Simulation summary

With r2SCAN, we obtain for the 99Ru Mössbauer spectrum of ScTaCoRu in F-43m an isomer shift (IS) at the Ru site relative to Ru metal of 0.22 mm/s and an eQV_zz(Ru) of 0.00 mm/s.

With r2SCAN, we obtain for the 99Ru Mössbauer effect in La6Ru2Zn in C2/m an isomer shift (IS) at the Ru site relative to Ru metal of 0.15 mm/s, an eQV_zz(Ru) of 0.97 mm/s, a V_zz at the Ru nucleus of 12.5 ×10²¹ V/m² and a quadrupole asymmetry parameter for ruthenium of 0.21.

Calculations on the 99Ru Mössbauer effect in Ca2La2Ru in P4/mmm with r2SCAN yield an isomer shift (IS) at the Ru site relative to Ru metal of 0.02 mm/s, an eQV_zz(Ru) of -0.84 mm/s, a V_zz at the Ru nucleus of -10.8 ×10²¹ V/m² and a quadrupole asymmetry parameter for ruthenium of 0.00.

With r2SCAN, we obtain for the 99Ru Mössbauer effect in Ru2WAl in P4/mmm an isomer shift (IS) at the Ru site relative to Ru metal of -0.18 mm/s, an eQV_zz(Ru) of 0.23 mm/s, a V_zz at the Ru nucleus of 2.95 ×10²¹ V/m² and a quadrupole asymmetry parameter for ruthenium of 0.00.